| Formula | Symmetry | Functional | Hyperbolic bandwidth [eV] | Mean interband ε″ (800–2500 nm) |
|---|---|---|---|---|
| V<sub>8</sub>Mo<sub>3</sub> | C2/m | r²SCAN | 0.00 | 45 |
| NiZnSi | P4/nmm | r²SCAN | 0.00 | 24 |
| Mg<sub>3</sub>RuAg<sub>2</sub>In<sub>3</sub> | P-62m | r²SCAN | 0.00 | 45 |
| SrPdGa | P6<sub>3</sub>/mmc | r²SCAN | 0.29 | 21 |
| La<sub>8</sub>Ga<sub>2</sub>Sn | C2/m | r²SCAN | 0.00 | 50 |
| ScAu<sub>2</sub>Zn<sub>2</sub>Ga<sub>2</sub> | R-3m | r²SCAN | 0.00 | 33 |
| HfPd<sub>2</sub>Zn<sub>3</sub> | P4mm | r²SCAN | 0.00 | 48 |
| Y<sub>3</sub>RuIn | Fmmm | r²SCAN | 0.00 | 38 |
| Ti<sub>4</sub>WRh<sub>3</sub> | P4/mmm | r²SCAN | 0.00 | 42 |
| Ba2MgPt4Ga3 | P-4m2 | r²SCAN | 0.00 | 36 |
| CuAgZn<sub>6</sub> | P4/mmm | r²SCAN | 0.00 | 24 |
| BaPd<sub>3</sub>Si<sub>2</sub> | P6/mmm | r²SCAN | 0.00 | 29 |
| La2Ag2Au3 | Cmcm | r²SCAN | 0.00 | 42 |
| Sr<sub>8</sub>Rh<sub>3</sub>Ag<sub>2</sub> | Cmmm | r²SCAN | 0.00 | 31 |
| Ca<sub>3</sub>IrAg | Fmmm | r²SCAN | 0.00 | 31 |
| Sr2Pd2Bi | Immm | r2SCAN+rVV10 | 1.04 | 11 |
| Pt<sub>2</sub>SnBi<sub>2</sub> | P2<sub>1</sub>/m | r2SCAN+rVV10 | 0.00 | 46 |
| Ca<sub>4</sub>RhN | C2/c | r²SCAN | 0.00 | 14 |
| Y<sub>2</sub>Ni<sub>2</sub>Ga | Immm | r²SCAN | 0.00 | 33 |
| NaRe2O2Cl6 | Immm | r2SCAN+rVV10 | 2.02 | 1.0 |
| Mg<sub>5</sub>In<sub>6</sub>Ga | Immm | r²SCAN | 0.00 | 61 |
| PdCuSb<sub>4</sub> | P2<sub>1</sub>/c | r²SCAN | 0.00 | 49 |
| Ba2PdAg3In4 | P-4m2 | r²SCAN | 0.00 | 37 |
| Ti<sub>2</sub>NbNi | P4/mmm | r²SCAN | 0.00 | 55 |